Computed values

Al interstitial migration in zinc-blende BN (+3 charge state) was studied in RPA+ on r2SCAN's orbitals (remark: this method missed its lab check), where its migration energy for three-dimensional diffusion equals 2.67 eV.